crystal	symmetry	functional	remark	net spin moment [μB per atom]
Sb2C6AsF9	P1	r2SCAN+rVV10	-	0.0
Li2Lu5H2Te6	P-3m1	r2SCAN meta-GGA	-	0.0
VCoAsTe	P3m1, trigonal	r2SCAN meta-GGA	-	0.8
TbRhSn2	Cmcm	DFT (PBE)	4f moments left out	0.0
Li₇B₆	P-6m2, hexagonal	DFT (PBE)	-	0.0
BaUMoO₇	Cmcm, orthorhombic	r2SCAN+rVV10	-	0.0
LiMg₂In	Cmcm, orthorhombic	r2SCAN meta-GGA	-	0.0
Gd₈BiSb₅	I-4, tetragonal	PBE+U	-	4.4